DFT results

| Formula | Space group | Method | Field gradient Vzz (Pd) [×10²¹ V/m²] | Field gradient's asymmetry (Pd) | Quadrupole coupling size (Pd) [MHz] | Highest NQR line (Pd) [MHz] | Field gradient Vzz (Si) [×10²¹ V/m²] | Field gradient's asymmetry (Si) |
|---|---|---|---|---|---|---|---|---|
| monoclinic PdSiTe4 | C2/m, monoclinic | r²SCAN+rVV10 | -1.75 | 0.47 | 28.0 | 8.06 | -1.42 | 0.14 |